Calculated properties

crystal, symmetry, case, functional, result, experimental value
Na4HI3, "Pm-3m, no. 221", -, DFT-PBEsol, mean clamped-ion dielectric constant 3.438; directionally averaged long-wavelength refractive index 1.854; birefringence n_∥ − n_⊥ relative to the optic axis 0.000, -
cooperite (PtS), -, ε_biax = -2% in the (001) plane, GW (G₀W₀@PBE), calculated bandgap energy 1.08 eV, "unstrained PtS (tetragonal, B17, P42/mmc): optical gap = 0.8 eV (polycrystal)"